Simulation summary

crystal, symmetry, method, result
BaMnGa2Ge, P4/mmm, r²SCAN, unit cell volume (Z = 1) 104.1 Å³; volume per atom 20.81 Å³
SnGe2Si2, Cm, PBEsol, unit cell volume 473.3 Å³; number of atoms in the cell 20
WMoC, P-3m1, optB86b-vdW, unit cell volume 75.12 Å³; number of formula units Z 2
MgNi2Zn3Si2, P3m1, PBEsol, unit cell volume (8 atoms) 108.4 Å³
MgLaPd2Al, I-4m2, PBEsol, unit cell volume (10 atoms) 200.7 Å³
CdGeN2, P3m1, PBEsol, unit cell volume 53.79 Å³; number of atoms in the cell 4
Sr2HfPtO6, C2/m, r²SCAN, unit cell volume 259.1 Å³; number of atoms in the cell 20
Nb11VO12, I4/mmm, r²SCAN+U, unit cell volume (Z = 2) 593.8 Å³
Cd5Sn3, P4/mmm, PBEsol, unit cell volume 186.6 Å³; number of atoms in the cell 8
Cd2Zn3Se5, I-4m2, r²SCAN, unit cell volume (20 atoms) 500.8 Å³
Ti2SnSi3C6, P1, HSE06, unit cell volume 148.2 Å³; number of atoms in the cell 12
C8H9BCuF6N4, P4/nbm, r²SCAN+rVV10, unit cell volume (58 atoms) 601.5 Å³